First-principles data

## Rb2USb3O12 (space group R-3m)
r²SCAN results
total spin mag. moment incl. SO coupling: 0.69 μB per formula unit

## Sc₄AuGa₃ (space group Pmm2, #25)
r²SCAN results
total spin mag. moment incl. SO coupling: 0.40 μB per formula unit

## K₃CeTa₂O₉ (space group P3̄m1, #164)
r²SCAN results
total spin mag. moment incl. SO coupling: 1.00 μB per formula unit

## Cs₂Zn₃AcF₁₂ (space group R3̄m, #166)
r²SCAN results
total spin mag. moment incl. SO coupling: 1.00 μB per formula unit

## TaNi₉In₂ (space group P4/mmm, #123)
r²SCAN results
total spin mag. moment incl. SO coupling: 0.68 μB per formula unit

## La₂AuZnGe₂ (space group Pmm2, #25)
r²SCAN results
total spin mag. moment incl. SO coupling: 0.15 μB per formula unit

## Nb6AlSn (space group Pm-3)
r²SCAN results
total spin mag. moment incl. SO coupling: 1.39 μB per formula unit

## Pd₂SnS₃ (space group P3̄m1, #164)
r²SCAN results
total spin mag. moment incl. SO coupling: 0.66 μB per formula unit

## Ba₁₁Bi₁₀ (space group I4/mmm, #139)
r2SCAN+rVV10 results
total spin mag. moment incl. SO coupling: 0.00 μB per formula unit

## TaCrNi14 (space group P4/mmm)
r²SCAN results
total spin mag. moment incl. SO coupling: 5.88 μB per formula unit

## Sc₃Ir₂In₄ (space group P6̄, #174)
r²SCAN results
total spin mag. moment incl. SO coupling: 0.22 μB per formula unit

## CsPtOsO₆ (space group Imma, #74)
r²SCAN results
total spin mag. moment incl. SO coupling: 0.65 μB per formula unit